Computed values

Q: What does r²SCAN+SOC give for tetragonal PtFe₂Cr [I4̄m2, no. 119]?
A: The magnetic anisotropy constant is -1.04 MJ/m³, the magnetic anisotropy energy is -0.11 meV per magnetic atom and the spin magnetisation is 0.60 T.

Task: estimate the r²SCAN+SOC result for orthorhombic Ru₅FeV₆ [Immm, no. 71].
Answer: magnetic anisotropy constant 0.032 MJ/m³, magnetic anisotropy energy 0.0046 meV per magnetic atom and spin magnetisation 0.06 T

Q: What does r²SCAN+SOC give for V2Au [C2/m]?
A: The magnetic anisotropy constant is 1.13 MJ/m³ and the magnetic anisotropy energy is 0.31 meV per magnetic atom.

Task: estimate the r²SCAN+SOC result for tetragonal MnRb₂F₅ [P4/mmm, no. 123].
Answer: magnetic anisotropy constant 0.72 MJ/m³ and magnetic anisotropy energy 0.68 meV per magnetic atom

Task: estimate the r²SCAN+SOC result for tetragonal GaFe₆Ti [P4/mmm, no. 123].
Answer: magnetic anisotropy constant -1.01 MJ/m³, magnetic anisotropy energy -0.10 meV per magnetic atom and spin magnetisation 1.55 T

Task: estimate the r²SCAN+SOC result for orthorhombic VRh₂Ge [Cmcm, no. 63].
Answer: magnetic anisotropy constant 0.53 MJ/m³ and magnetic anisotropy energy 0.18 meV per magnetic atom

Q: What does r²SCAN+SOC give for tetragonal FeZr₄Si [P4/mcc, no. 124]?
A: The magnetic anisotropy constant is -0.74 MJ/m³, the magnetic anisotropy energy is -0.53 meV per magnetic atom and the spin magnetisation is 0.08 T.

Task: estimate the r²SCAN+SOC result for monoclinic CrKGeS₃ [P2₁/m, no. 11].
Answer: magnetic anisotropy constant 0.0030 MJ/m³, magnetic anisotropy energy 0.0026 meV per magnetic atom and spin magnetisation 0.26 T

Q: What does r²SCAN+SOC give for BaRhRuO6 [P312]?
A: The magnetic anisotropy constant is -0.75 MJ/m³ and the magnetic anisotropy energy is -0.31 meV per magnetic atom.

Q: What does r²SCAN+SOC give for cubic SnRuMnNb [F4̄3m, no. 216]?
A: The magnetic anisotropy constant is -0.88 MJ/m³ and the magnetic anisotropy energy is -0.36 meV per magnetic atom.

Task: estimate the r²SCAN+SOC result for Hf4FeP [P4/mcc].
Answer: magnetic anisotropy constant -5.12 MJ/m³, magnetic anisotropy energy -3.5 meV per magnetic atom and spin magnetisation 0.10 T

Q: What does r²SCAN+SOC give for triclinic CrZnP₂O₇ [P1̄, no. 2]?
A: The magnetic anisotropy constant is 0.52 MJ/m³, the magnetic anisotropy energy is 0.40 meV per magnetic atom, the magnetic anisotropy field is 3.5 T, the magnetic hardness parameter is 2.13, the bound on the energy product is 29 kJ/m³ and the spin magnetisation is 0.38 T.

Task: estimate the r²SCAN+SOC result for tetragonal MnFr₂F₅ [P4/mmm, no. 123].
Answer: magnetic anisotropy constant 0.57 MJ/m³ and magnetic anisotropy energy 0.65 meV per magnetic atom

Task: estimate the r²SCAN+SOC result for La2MgCrO6 [C2/m].
Answer: magnetic anisotropy constant 0.014 MJ/m³

Task: estimate the r²SCAN+SOC result for hexagonal AuV₄GeN₂ [P6̄m2, no. 187].
Answer: magnetic anisotropy constant -0.93 MJ/m³ and magnetic anisotropy energy -0.14 meV per magnetic atom

Task: estimate the r²SCAN+SOC result for hexagonal GaV₄AsN₂ [P6̄m2, no. 187].
Answer: magnetic anisotropy constant -0.24 MJ/m³ and magnetic anisotropy energy -0.035 meV per magnetic atom

Task: estimate the r²SCAN+SOC result for orthorhombic ZnFeMn₂ [Pmm2, no. 25].
Answer: magnetic anisotropy constant 1.18 MJ/m³ and magnetic anisotropy energy 0.13 meV per magnetic atom

Task: estimate the r²SCAN+SOC result for tetragonal Ga₂Ir₂FeTi₂Mg [P4̄m2, no. 115].
Answer: magnetic anisotropy constant 0.59 MJ/m³ and magnetic anisotropy energy 0.42 meV per magnetic atom

Task: estimate the r²SCAN+SOC result for rhombohedral ordered Sr₀.₂₅Ca₀.₇₅Ni₂ [R3m, no. 160].
Answer: magnetic anisotropy constant 0.0090 MJ/m³, magnetic anisotropy energy 0.0013 meV per magnetic atom and spin magnetisation 0.09 T

Q: What does r²SCAN+SOC give for 2H-VS₂ [P6₃/mmc, no. 194]?
A: The magnetic anisotropy constant is -0.40 MJ/m³ and the magnetic anisotropy energy is -0.13 meV per magnetic atom.

Task: estimate the r²SCAN+SOC result for tetragonal Pt₄PdNi₄ [I4/mmm, no. 139].
Answer: magnetic anisotropy constant 2.86 MJ/m³, magnetic anisotropy energy 0.54 meV per magnetic atom, magnetic anisotropy field 16 T, magnetic hardness parameter 4.12, bound on the energy product 42 kJ/m³ and spin magnetisation 0.46 T

Task: estimate the r²SCAN+SOC result for orthorhombic FeLa₃SrLiO₈ [Amm2, no. 38].
Answer: magnetic anisotropy constant 0.92 MJ/m³

Task: estimate the r²SCAN+SOC result for Pd8Pt2Ag [C2/m].
Answer: magnetic anisotropy constant 2.16 MJ/m³, magnetic anisotropy field 25 T, magnetic hardness parameter 7.49, bound on the energy product 10 kJ/m³ and spin magnetisation 0.22 T

Task: estimate the r²SCAN+SOC result for tetragonal In₂Ir₃V [P4/mmm, no. 123].
Answer: magnetic anisotropy constant 2.04 MJ/m³ and magnetic anisotropy energy 1.2 meV per magnetic atom